Calculated properties

formula & symmetry & case & theory & remark & result \\
\hline
Na2AgAs & Cmcm, #63 & - & DFT (r2SCAN) & - & density-of-states mass of conduction electrons 0.70 mₑ; effective density of states in the conduction band at 300 K 1.5e+19 per cm³; ΔE to next CB 0.04 eV; hole effective mass mp* 0.62 mₑ; valence-band density-of-states effective mass 0.93 mₑ; effective DOS Nv (T = 300 K) 2.3e+19 per cm³ \\
Zn2TeO5 & C2/c & at 300 K & DFT (r2SCAN) & - & median mean free path of heat-carrying phonons 13 nm; thermal-conductivity-weighted median phonon group velocity 2.6 km/s; median phonon lifetime (heat-carrying modes) 4.4 ps \\
Y5Ru2Bi & I4/mcm, #140 & - & DFT (r2SCAN) & metallic, and in good metals electrons carry most of the heat & K/G 2.59; longitudinal wave velocity 3.62 km/s; sound velocity vT (shear mode) 1.83 km/s; average acoustic velocity 2.05 km/s; Debye characteristic temperature 207 K; minimal lattice thermal conductivity (k_min) 0.46 W/(m K) \\
ordered In1.5Al0.5F3 & Fmmm, #69 & - & r2SCAN+SOC & The undoped crystal's own electrons and holes change the coefficient by 10 μV/K or more up to 10¹⁸ per cm³ at 900 K, and the second set's often at heavier doping and lower temperature too. Those values hang on the gap, and on giving electrons and holes the same relaxation time. r2SCAN usually makes a gap too narrow. HSE06 gives these bands a gap of 1.75 eV & undoped a-axis Seebeck coefficient at 600 K -370 μV K⁻¹; undoped a-axis Seebeck coefficient at 900 K -333 μV K⁻¹; intrinsic Seebeck coefficient along the b axis at 600 K 455 μV K⁻¹; intrinsic Seebeck coefficient along the b axis at 900 K 346 μV K⁻¹; Seebeck coefficient along c at zero doping and T = 600 K -1022 μV K⁻¹; Seebeck coefficient along c at zero doping and T = 900 K -574 μV K⁻¹ \\
Ni2TaGa & Fm-3m, #225 & - & DFT (r2SCAN) & - & elastic shear modulus 51 GPa; Young's modulus 142 GPa \\
HfNb2Ge & Cmcm & (001) surface, 8.1 Å film & DFT (r2SCAN) & - & D(E) averaged from about 0.2 eV below to about 0.2 eV above EF 0.899 states/eV per atom \\
SrP8N14 & Cmcm, #63 & - & DFT (r2SCAN) & - & band-gap shift per unit pressure 18.2 meV/GPa; calculated hydrostatic deformation potential of the gap (dE_g/dlnV) -2.40 eV; calculated direct band gap deformation potential ∂Eg,dir/∂ln V -2.40 eV; K 132 GPa \\
Ca4MgPd5 & P4/mmm, #123 & - & DFT (r2SCAN) & - & absorption cross section per unit volume of a small sphere in water from 400 to 700 nm 38 μm²/μm³; absorption cross section per unit volume of a small sphere in water from 700 to 1350 nm 4.2 μm²/μm³ \\
a-Si32.3Mg6.2O43.1N18.5 & - & - & r2SCAN+rVV10 & a learned potential made the glass & harmonic specific heat at 500 K 0.981 J/(g K); harmonic specific heat at 600 K 1.05 J/(g K) \\
K2NiF4-type Ba2ZrS4 & - & - & r2SCAN+rVV10 & - & electron effective mass in the ab plane 0.20 mₑ \\
VAl2Fe & I4/mmm, #139 & - & DFT (PBEsol) & - & lattice constant a 3.839 Å; lattice parameter c 7.218 Å; crystallographic density Dx 5.019 g/cm3; mean NN distance 2.635 Å \\
Zr2MnAu & P4/mmm, #123 & - & DFT (r2SCAN) & - & minimum Zr–Mn interatomic distance 2.93 Å; minimum Zr–Au interatomic distance 3.00 Å \\